Simulation summary

r²SCAN run on MoRe2Al [Fm-3m] finished: unit-cell volume = 234.9 Å³, number of formula units Z = 4